Calculated properties

Compound & Space group & Method & Result \\
\hline
AgPt₂O₆ & P-31m, trigonal & r2SCAN & ρλ figure of merit along the worst transport axis 36.0 ×10⁻¹⁶ Ω m² \\
Ca₂Rh₄AlSi₃ & P-4m2, tetragonal & r2SCAN & ρλ figure of merit along the worst transport axis 27.4 ×10⁻¹⁶ Ω m² \\
CaMgAuAl & C2/m, monoclinic & r2SCAN & ρλ figure of merit along the worst transport axis 25.2 ×10⁻¹⁶ Ω m² \\
Y2TiIr4P3 & P-4m2 & r2SCAN & ρλ figure of merit along the worst transport axis 27.0 ×10⁻¹⁶ Ω m² \\
ordered Sr₀.₅Ca₀.₅Si & Pmc2₁, orthorhombic & r2SCAN & ρλ figure of merit along the worst transport axis 68.7 ×10⁻¹⁶ Ω m² \\
Ca₃Rh₂Si₄ & C2/m, monoclinic & r2SCAN & ρλ figure of merit along the worst transport axis 55.9 ×10⁻¹⁶ Ω m² \\
Sr₂Pd₂Zn₃ & C2/m, monoclinic & r2SCAN & ρλ figure of merit along the worst transport axis 22.4 ×10⁻¹⁶ Ω m² \\
Pd₃Bi₂S₂ & C2/m, monoclinic & r2SCAN & ρλ figure of merit along the worst transport axis 40.1 ×10⁻¹⁶ Ω m² \\
TiTeSe & P2₁/m, monoclinic & r2SCAN+rVV10 & ρλ figure of merit along the worst transport axis 189 ×10⁻¹⁶ Ω m² \\
La2MgNi & P4/mmm & r2SCAN & ρλ figure of merit along the worst transport axis 23.3 ×10⁻¹⁶ Ω m² \\
La₂MgRh₄Ge₃ & P-4m2, tetragonal & r2SCAN & ρλ figure of merit along the worst transport axis 21.8 ×10⁻¹⁶ Ω m² \\
ordered Ba₀.₃Sr₀.₇ & Amm2, orthorhombic & r2SCAN & ρλ figure of merit along the worst transport axis 169 ×10⁻¹⁶ Ω m² \\
Pd₂AsTe & P2₁/c, monoclinic & r2SCAN & ρλ figure of merit along the worst transport axis 30.7 ×10⁻¹⁶ Ω m² \\
Sc₃PdO & Cmcm, orthorhombic & r2SCAN & ρλ figure of merit along the worst transport axis 37.3 ×10⁻¹⁶ Ω m² \\
DyPd₂Ge & Pnma, orthorhombic & r2SCAN & ρλ figure of merit along the worst transport axis 49.2 ×10⁻¹⁶ Ω m² \\
Y₅Ir₄Pd & P4/mmm, tetragonal & r2SCAN & ρλ figure of merit along the worst transport axis 24.0 ×10⁻¹⁶ Ω m²; transport spin polarization Pt 3 % \\
ZrRuSi & P-62m, hexagonal & r2SCAN & ρλ figure of merit along the worst transport axis 42.5 ×10⁻¹⁶ Ω m² \\
HfTiZnC & R3m, rhombohedral & r2SCAN & ρλ figure of merit along the worst transport axis 23.6 ×10⁻¹⁶ Ω m² \\
TiNbB₄ & P6/mmm, hexagonal & r2SCAN & ρλ figure of merit along the worst transport axis 9.12 ×10⁻¹⁶ Ω m² \\
Pd2Pt2Cu3 & C2/m & r2SCAN & ρλ figure of merit along the worst transport axis 13.9 ×10⁻¹⁶ Ω m² \\
Ni14RuGa & Amm2 & r2SCAN & ρλ figure of merit along the worst transport axis 13.2 ×10⁻¹⁶ Ω m²; transport spin polarization Pt 40 % \\
Ti₄FeIr₅ & P4/mmm, tetragonal & r2SCAN & ρλ figure of merit along the worst transport axis 31.5 ×10⁻¹⁶ Ω m²; transport spin polarization Pt 4 % \\
La₆Mg₅Sb & Cmmm, orthorhombic & r2SCAN & ρλ figure of merit along the worst transport axis 40.8 ×10⁻¹⁶ Ω m² \\
Zr₆InBi₂ & P-62m, hexagonal & r2SCAN & ρλ figure of merit along the worst transport axis 78.9 ×10⁻¹⁶ Ω m² \\
CoNi₅Ir₆ & Immm, orthorhombic & r2SCAN & ρλ figure of merit along the worst transport axis 11.1 ×10⁻¹⁶ Ω m²; transport spin polarization Pt 4 % \\
Ag₂F₅ & C2/c, monoclinic & r2SCAN & ρλ figure of merit along the worst transport axis 103 ×10⁻¹⁶ Ω m² \\
CaMg₄Sn₃ & P4/mmm, tetragonal & r2SCAN & ρλ figure of merit along the worst transport axis 91.5 ×10⁻¹⁶ Ω m² \\
Ru₂Sb₃Te & Pm, monoclinic & r2SCAN & ρλ figure of merit along the worst transport axis 339 ×10⁻¹⁶ Ω m² \\
TiPtAu & P4/nmm, tetragonal & r2SCAN & ρλ figure of merit along the worst transport axis 24.3 ×10⁻¹⁶ Ω m² \\
SrAu₂Sb₂ & P2₁/m, monoclinic & r2SCAN+rVV10 & ρλ figure of merit along the worst transport axis 61.2 ×10⁻¹⁶ Ω m² \\
V₉Ir & C2/m, monoclinic & r2SCAN & ρλ figure of merit along the worst transport axis 8.35 ×10⁻¹⁶ Ω m² \\
MgRhGa & P-62m, hexagonal & r2SCAN & ρλ figure of merit along the worst transport axis 13.4 ×10⁻¹⁶ Ω m² \\